With PET-OMat-S (machine-learned potential), we obtain for ScNbCo2Sb2 [Pmn21, #31] a unit cell volume (Z = 2) of 218.2 Å³.